First-principles data

## AuCuS [Cmcm]
DFT-r2SCAN results
isotropic shear modulus μ (Hill approximation): 20.53 GPa
Young's modulus (Voigt–Reuss–Hill average): 55.74 GPa
VRH Poisson's ratio: 0.357
longitudinal wave speed c_L in a polycrystal: 3.254 km s⁻¹
polycrystalline transverse sound velocity: 1.534 km s⁻¹
elastic-constant Debye temperature T_D: 194.1 K